L12 FeNi3, double counting: fixed, bands: r2scan, kelvin: 600 by r²SCAN+DMFT at 600 K with a fixed double counting, paramagnetic, with an assumed rate for phonons (remark: sensitive to the assumed scattering) => S (DMFT, 600 K) 30 uV/K